r2SCAN meta-GGA run on LaCrS3 in Pnma finished: unit-cell volume = 411.0 Å³, number of formula units Z = 4
r2SCAN meta-GGA run on CsHgSbCl6 in P312, No. 149 finished: unit-cell volume (9 atoms) = 325.0 Å³, volume per atom = 36.11 Å³
HSE06 hybrid DFT run on Ti4RhPd in P4/mmm, No. 123 finished: unit-cell volume (Z = 1) = 92.90 Å³
PBE0 run on SrAl2O4 in P21 finished: unit-cell volume (Z = 4) = 384.7 Å³
DFT (PBE) run on monoclinic Ba2BiTaO6 finished: unit-cell volume = 322.4 Å³, number of atoms in the cell = 20, volume per atom = 16.12 Å³
DFT (PBEsol) run on NiAgPd2Al2 in P3m1, No. 156 finished: unit-cell volume = 83.56 Å³, number of atoms in the cell = 6
r2SCAN meta-GGA run on KNaHF in R3m, No. 160 finished: unit-cell volume (hexagonal axes) = 196.6 Å³, number of atoms in the cell = 12
DFT-LDA run on In4BiSb2Se in I-42m, No. 121 finished: unit-cell volume = 547.3 Å³, number of atoms in the cell = 16
CAM-B3LYP+SOC run on BeAgAuGeS4 in I-4 finished: unit-cell volume = 319.6 Å³, number of atoms in the cell = 16
PET-OMat-S (machine-learned potential) run on Sr8Te3SeH8 in C2/m, No. 12 finished: unit-cell volume (40 atoms) = 890.8 Å³
r2SCAN meta-GGA run on La2Mg4PtAg in Amm2 finished: unit-cell volume = 389.9 Å³, number of formula units Z = 2
SevenNet-l3i5 (machine-learned potential) run on Cr3Ge in Pm-3n finished: unit-cell volume (8 atoms) = 96.56 Å³